Computed values

Formula; Symmetry; System; Functional; Remark; Result
NiP₄; C2/m, monoclinic; -; HSE06 hybrid DFT; -; calculated band gap 0.0 eV
tantalum nitride (101̄1) [P6̄m2]/cubic ScPt(110); -; -; r²SCAN+rVV10; -; "work of separation 3.32 J/m²; shortest distance across 2.32 Å; contact potential 0.79 eV"
Hf₅NbRu₄; P4/mmm, tetragonal; -; r2SCAN meta-GGA; -; "mean Bader basin volume (Hf) 13.7 Å³; mean Bader basin volume (Nb) 21.6 Å³; mean Bader basin volume (Ru) 21.2 Å³"
NaSeBr₄; P1̄, triclinic; -; r²SCAN+rVV10; -; "hole density of states mass 1.9 m_e; effective density of valence states at 300 K 6.3e+19 per cm³; distance to the next valence band of its spin 0.82 eV"
SrCaSn₂O₆ (010) surface; Pmn2₁, orthorhombic; terminated by 2 O, with Ca beneath, from the bulk band edges; r2SCAN meta-GGA; -; surface ionization energy 7.2 eV
iridium(001)–indium oxide (112̄0) (corundum structure) interface; -; -; r²SCAN+rVV10 with HSE06 band edges; -; electron barrier -0.03 eV
PtPdAgIn; Pmmm, orthorhombic; -; HSE06 hybrid DFT; -; bulk modulus 148 GPa
a-As₂₁Se₇₉; -; -; a learned potential; -; "density 4.172 g/cm³; number density 32.158 atoms/nm³; mean coordination 2.212"
Ti₃TaC₄; Pm3̄m, cubic; -; r2SCAN meta-GGA; -; "permittivity at 633 nm (ε1) 11; permittivity at 633 nm (ε2) 12"
IrSiS; P2₁/c, monoclinic; mobile holes (h⁺); r²SCAN+SOC; The undoped crystal's own electrons and holes change the coefficient by 10 μV/K or more up to 10¹⁸ per cm³ at 900 K, and the second set's often at heavier doping and lower temperature too. Those values hang on the gap, and on giving electrons and holes the same relaxation time. r2SCAN usually makes a gap too narrow. HSE06 gives these bands a gap of 1.75 eV; "Seebeck coefficient at 900 K (doping 1e+18 per cm³) 703 μV/K; Seebeck coefficient at 900 K (doping 1e+19 per cm³) 525 μV/K; Seebeck coefficient at 900 K (doping 1e+20 per cm³) 332 μV/K; Seebeck coefficient at 900 K (doping 1e+21 per cm³) 160 μV/K"
Na₂ZnS₂; Ibam, orthorhombic; -; r²SCAN shifted to the HSE06 gap; -; "refractive index at long wavelengths 2.04; electronic permittivity 4.14; refractive index at 589 nm 2.11; birefringence at long wavelengths 0.090; birefringence at 589 nm 0.101; Abbe number 18"
CoRh6Pt2; C2/m; -; r2SCAN meta-GGA; -; "states at Fermi level with spin-orbit coupling 1.19 per eV per atom; cohesive energy with spin-orbit coupling 5.17 eV/atom"
La₂ZnTi₂O₈; P4̄m2, tetragonal; mobile holes (h⁺); HSE06+SOC; -; "Seebeck coefficient at 900 K (doping 1e+18 per cm³) 842 μV/K; Seebeck coefficient at 900 K (doping 1e+19 per cm³) 644 μV/K; Seebeck coefficient at 900 K (doping 1e+20 per cm³) 446 μV/K; Seebeck coefficient at 900 K (doping 1e+21 per cm³) 254 μV/K"
NbPt₂SSe₅; P3m1, trigonal; -; r²SCAN+rVV10; -; density of states within about 0.2 eV of the Fermi level 0.277 states/eV per atom
Mg₂Ga₃CrS₈; R3̄m, rhombohedral; -; r2SCAN meta-GGA; -; "shear modulus 34.4 GPa; Young's modulus 90.7 GPa; Poisson ratio 0.32; density 3.47 g/cm³; hydrostatic bulk modulus 83.6 GPa; universal anisotropy index 1.7"
TaPdAu; Imm2, orthorhombic; -; r2SCAN meta-GGA; -; "interband ε2 (0.5 eV) 27; interband ε2 (0.75 eV) 19; interband ε2 (1 eV) 17; interband ε2 (1.25 eV) 19; interband ε2 (1.5 eV) 28; interband ε2 (2 eV) 21"
KLaSiS4; P21; -; r²SCAN+rVV10 and r²SCAN; signs depend on the cell's orientation; "piezoelectric stress coefficient (e14) -0.01 C/m²; piezoelectric stress coefficient (e16) -0.04 C/m²; piezoelectric stress coefficient (e21) 0.29 C/m²; piezoelectric stress coefficient (e22) 1.21 C/m²; piezoelectric stress coefficient (e23) -0.01 C/m²; piezoelectric stress coefficient (e25) -0.04 C/m²"
K₃Mg₂NiF₉; P3̄m1, trigonal; -; HSE06 hybrid DFT; -; sizes of the largest moments within atomic spheres (Ni) 1.77 μB
Y₂TiPt₂In₃; Amm2, orthorhombic; -; r2SCAN meta-GGA; -; "elastic constant (C11) 123 GPa; elastic constant (C12) 77.0 GPa; elastic constant (C13) 63.0 GPa; elastic constant (C22) 144 GPa; elastic constant (C23) 78.2 GPa; elastic constant (C33) 183 GPa"
amorphous Sb23Te39Se38; -; -; r²SCAN with HSE06's shift; a learned potential made the glass; refractive index at 1550 nm 4.258
cubic nickel monoaluminide (110)/ferroelectric orthorhombic zirconia(100), fit 2; -; -; r²SCAN+rVV10; -; "shortest distance across 1.82 Å; interface dipole 0.686 eV"
a-B–C–N–H (20 at.% B, 38 at.% C, 18 at.% N and 24 at.% H, ρ = 3.118 g/cm³); -; -; r²SCAN+rVV10; "a learned potential made the glass; the glass is under strong stress"; "Cahill-Pohl minimum thermal conductivity at 300 K 2.0 W/(m K); Cahill-Pohl minimum thermal conductivity at high temperature 6.2 W/(m K); longitudinal speed of sound 15.3 km/s; transverse speed of sound 8.86 km/s"
FrRb₂As; Cmcm, orthorhombic; -; r²SCAN+rVV10; -; states at the Fermi level 0.12 per eV per atom
MgSb₂Se₄; Cmc2₁, orthorhombic; -; HSE06 hybrid DFT; -; calculated least direct gap 1.75 eV
Pt₂CuZn; P4/mmm, tetragonal; neutral zinc-on-platinum antisite defect (ZnPt), 32-atom cell; rSCAN; -; density of states within about 0.4 eV of the Fermi level 0.395 states/eV per atom
NaBeTiTe3; P21/m; -; r²SCAN+rVV10; -; states at Fermi level with spin-orbit coupling 0.14 per eV per atom
SrAs2O6; P-31m; interstitial As; r²SCAN with HSE06 band edges; -; "transition level above valence band (0/-1) 4.81 eV; transition level below conduction band (0/-1) 0.79 eV"
La4RhSi3; Pmm2; -; r2SCAN meta-GGA; -; "shear modulus 20.2 GPa; Young's modulus 54.9 GPa; Poisson ratio 0.36; density 6.04 g/cm³; hydrostatic bulk modulus 61.9 GPa; universal anisotropy index 2.1"
Zr₆RuBi₂; P6̄2m, hexagonal; -; r2SCAN meta-GGA; -; "absorption of a small sphere in water (400 to 700 nm) 14 μm²/μm³; absorption of a small sphere in water (700 to 1350 nm) 4.9 μm²/μm³"
NdNi₂Sb₂; P4/nmm, tetragonal; -; r2SCAN meta-GGA; -; "permittivity at 633 nm (ε1) 0.04; permittivity at 633 nm (ε2) 19"
LiMgMoF₆; P3̄1c, trigonal; -; r²SCAN+U; -; "quadrupole coupling size (Mg) 0.614 MHz; highest NQR line (Mg) 0.184 MHz; field gradient Vzz (Mo) 1.81 ×10²¹ V/m²; field gradient's asymmetry (Mo) 0.00; quadrupole coupling size (Mo) 0.963 MHz; highest NQR line (Mo) 0.289 MHz"
C₆H₄Te₄; P2₁/c, monoclinic; -; TASK; doubtful; mean electron effective mass 0.81 electron masses